Task: estimate the MACE-MPA-0 (machine-learned potential) result for α-LiAlO2 (R-3m, No. 166).
Answer: volume of the conventional unit cell (hexagonal axes, 12 atoms) 99.85 Å³ and volume per atom 8.320 Å³

Q: What does DFT (PBE) give for fcc Au?
A: The volume of the conventional unit cell is 72.79 Å³ and the number of atoms in the cell is 4.

Q: What does HSE06 hybrid DFT give for Ti5C2N3 (Immm, No. 71)?
A: The volume of the conventional unit cell is 191.3 Å³ and the number of atoms in the cell is 20.

Q: What does r2SCAN meta-GGA give for K2Zr(PO4)2 (P-3, No. 147)?
A: The volume of the conventional unit cell (13 atoms) is 209.7 Å³ and the volume per atom is 16.13 Å³.

Q: What does HSE12 give for Cu4Ag4Al (Cm, No. 8)?
A: The volume of the conventional unit cell (18 atoms) is 268.5 Å³.

Q: What does SOGGA give for Ti6C3N (C2, No. 5)?
A: The volume of the conventional unit cell (20 atoms) is 232.2 Å³ and the volume per atom is 11.61 Å³.

Task: estimate the PET-OMAD-S (machine-learned potential) result for simple hexagonal Sn.
Answer: volume of the conventional unit cell 26.75 Å³, number of atoms in the cell 1 and volume per atom 26.75 Å³

Task: estimate the r2SCAN+rVV10 result for Ba3IrO5 (Pnnm, No. 58).
Answer: volume of the conventional unit cell 591.8 Å³, number of atoms in the cell 36 and volume per atom 16.44 Å³

Q: What does DFT (PBE) give for TaVO5 (Pmc2_1, No. 26)?
A: The volume of the conventional unit cell is 225.9 Å³ and the number of formula units Z is 2.

Task: estimate the DFT-LDA result for Ca3PBr3 (Pm-3m).
Answer: volume of the conventional unit cell (7 atoms) 186.3 Å³

Q: What does vdW-DF-cx give for Bi2InTe4 (R-3m, No. 166)?
A: The volume of the conventional unit cell (hexagonal axes, Z = 3) is 681.9 Å³.

Q: What does MS-PBEl give for cubic Ti2C?
A: The volume of the conventional unit cell (48 atoms) is 644.1 Å³.

Task: estimate the SCAN+rVV10 result for ordered Ta0.5Nb1.5Se (P4mm, No. 99).
Answer: volume of the conventional unit cell (6 atoms) 113.9 Å³

Q: What does MACE-MPA-0 (machine-learned potential) give for ordered InAs0.8Sb0.2 (R3m, No. 160)?
A: The volume of the conventional unit cell (hexagonal axes) is 929.9 Å³, the number of atoms in the cell is 30 and the volume per atom is 31.00 Å³.

Q: What does DFT (PBEsol) give for CsAgCdTe2 (I-4m2, No. 119)?
A: The volume of the conventional unit cell (10 atoms) is 322.5 Å³ and the volume per atom is 32.25 Å³.

Task: estimate the r2SCAN meta-GGA result for AcB2C (R-3m, No. 166).
Answer: volume of the conventional unit cell (hexagonal axes, 36 atoms) 505.8 Å³ and volume per atom 14.05 Å³